DFT results

potassium selenide (K2Se3) (space group Cmc21)
functional: HSE06 hybrid DFT
high-frequency relative permittivity: 5.07
RI: 2.25
optical birefringence: 0.727
sub-gap reflectivity R: 0.148
electronic contribution to the polarizability: 20.5 Å³ per formula unit

beta-Ba2TiO4
functional: RPBE
lattice parameter a: 6.298 angstrom
b lattice parameter: 7.833 angstrom
cell length c: 12.204 angstrom
β angle: 117.82 degrees

titanium vanadium phosphide (TiVP2) (space group P-3m1)
functional: r2SCAN meta-GGA
minimum V–P interatomic distance: 2.46 angstrom
minimum Ti–P interatomic distance: 2.49 angstrom

tin zinc sulfide (SnZnS2), freestanding sheet
functional: HSE06 hybrid DFT
theoretical lowest direct bandgap: 1.877 eV